We ran PBEsol+DMFT on FeMn3Pt2 (space group P4/mmm, #123) and found that its largest lasting moment of a d shell in the paramagnet is 3.844 μB and its largest instantaneous moment of a d shell is 3.960 μB.

We ran PBEsol+DMFT on CrCsF6Rb2 (space group Fm-3m, #225) and found that its largest lasting moment of a d shell in the paramagnet is 2.923 μB and its largest instantaneous moment of a d shell is 3.008 μB.

We ran PBEsol+DMFT on Fe3MnPt12 (space group Im-3m, #229) (remark: not the ground state) and found that its largest lasting moment of a d shell in the paramagnet is 3.980 μB and its largest instantaneous moment of a d shell is 4.081 μB.

When FeLa (space group R-3m, #166) is calculated with PBEsol+DMFT, the largest lasting moment of a d shell in the paramagnet is 0.914 μB, the largest instantaneous moment of a d shell is 1.979 μB and the mass enhancement of the quasiparticles is 1.919.

We ran PBEsol+DMFT on Mo3NbSe7Te (space group P3m1, #156) (biaxially strained by +1% in the (0001) plane) and found that its largest lasting moment of a d shell in the paramagnet is 0.241 μB, its largest instantaneous moment of a d shell is 1.773 μB and its mass enhancement of the quasiparticles is 1.155.

We ran PBEsol+DMFT on Cl6RbRu (space group R-3m, #166) and found that its largest lasting moment of a d shell in the paramagnet is 2.355 μB and its largest instantaneous moment of a d shell is 2.693 μB.

We ran PBEsol+DMFT on Ca2CuN2Pd (space group Pmmm, #47) and found that its largest lasting moment of a d shell in the paramagnet is 0.067 μB, its largest instantaneous moment of a d shell is 0.723 μB and its mass enhancement of the quasiparticles is 1.017.

When Co4HfV (space group F-43m, #216) is calculated with PBEsol+DMFT, the largest lasting moment of a d shell in the paramagnet is 0.766 μB and the largest instantaneous moment of a d shell is 2.101 μB.